vdW-DF3-opt2 run on L21 Ru2VSi finished: unit cell volume (Z = 4) = 205.6 Å³
r2SCAN+rVV10 run on Cs2AuF in Pmmm finished: unit cell volume = 397.1 Å³, number of formula units Z = 3
PBE run on HfNbCN in P4/mmm finished: unit cell volume (4 atoms) = 46.21 Å³
TM run on CoRhFeGa in Pmmm finished: unit-cell volume = 49.78 Å³, number of formula units Z = 1
SevenNet-0 (machine-learned potential) run on C11b NbSi2 in I4/mmm finished: unit cell volume (Z = 2) = 90.07 Å³, volume per atom = 15.01 Å³
r2SCAN run on Na2BrCl in P4/mmm finished: conventional cell volume (4 atoms) = 97.04 Å³
LDA run on Ti2I5Br in Amm2 finished: unit cell volume = 480.9 Å³, number of formula units Z = 2, volume per atom = 30.06 Å³
HSE06 run on Pb2HfGeN4 in Cm finished: unit-cell volume (Z = 2) = 260.3 Å³